Computed values

[HSE06] Li2Cs2SeS (space group C2/m, No. 12): volume of the unit cell = 808.8 Å³, number of formula units Z = 4
[r2SCAN+U] Rb2BaPuO5 (space group Immm): volume of the unit cell (Z = 2) = 346.3 Å³
[r²SCAN] hexagonal hafnium diboride: volume of the unit cell (3 atoms) = 29.57 Å³
[GAM] InZn2Ca (space group P4/mmm, No. 123): volume of the unit cell = 91.35 Å³, number of formula units Z = 1